Computed values

| crystal | symmetry | functional | result |
|---|---|---|---|
| Fm-3m Mg2Si(111)/C2/c BiO2(111) interface | - | r2SCAN+rVV10 | work per unit area to separate the interface into two free surfaces 3.04 J/m2; shortest distance across the interface 1.69 Å; interfacial dipole -2.84 eV |
| AcIBrF | R3m, No. 160 | r2SCAN+rVV10 shifted to the HSE06 gap | no(589 nm) 1.96; refractive index along the c axis at 589 nm 1.99 |